Simulation summary

compound	symmetry	case	functional	zero-phonon line energy E_ZPL for capture of an electron by the defect with charge 0 [eV]	Franck–Condon relaxation energy on electron trapping by the 0 charge state [eV]	⟨ħω⟩ (e⁻ capture, initial q = 0) [meV]	S (Huang–Rhys, lower bound) for e⁻ capture at q = 0	classical barrier for nonradiative electron capture in the 0 charge state [eV]	photoluminescence peak energy for radiative recombination of a conduction-band electron with the defect in charge state 0 [eV]
SrSn(PO4)2	C2/c	N on O's site, site 8f at 0.16 0.46 0.4	r2SCAN with HSE06 band edges	3.09	1.39	78	17.9	0.52	1.70